LaPt3 (space group Pm-3m)
functional: r²SCAN
bulk modulus: 156 GPa